{"formula": "phenakite (Be₂SiO₄)", "case": "element: Si, hole: whole", "xc": "r²SCAN", "offset of the first spectral maximum above the first inflection [eV]": 0.5}